| Compound | Symmetry | Case | Method | Calculated Eg [eV] |
|---|---|---|---|---|
| Zr4TiTe8 | C2/m, monoclinic | - | HSE06 | 0.00 |
| KAu(SeO4)2 | C2/m | - | HSE06 | 3.18 |
| La2NbO5 | C2/m, monoclinic | - | r²SCAN | 0.00 |
| thallium bismuth diselenide | R3m, rhombohedral | - | HISS | 0.94 |
| Zr2AsO2 | P-3m1 | - | r²SCAN | 0.00 |
| HgTlAs3O6 | R3, rhombohedral | - | HSE06 | 2.85 |
| Au3Zn | P-6m2, hexagonal | - | rMS-RPBEl | 0.00 |
| Ac2Co3O9 | I23, cubic | - | HSE06 | 1.99 |
| NaIn2AlCl6 | P-3m1, trigonal | - | HSE06 | 4.54 |
| Bi6FeTi4O18 | Fmm2, orthorhombic | - | HSE06 | 1.11 |
| Sc2TiO5 | Cmc21 | - | HSE06 | 4.98 |
| Al6P3AsSb2 | P3m1 | on the lattice of Ga6P3AsSb2 | r2SCAN0 | 1.72 |
| SrMn6As4 | P-6m2, hexagonal | - | HSE06 | 0.05 |
| RbBe2AlF8 | R-3m, rhombohedral | - | HSE06 | 9.06 |
| VIr | P2_1/m, monoclinic | - | HSEsol | 0.00 |
| TiMo2TaS8 | P-6m2, hexagonal | [1-100] axis strained uniaxially by +0.8% | rev-vdW-DF2 | 0.00 |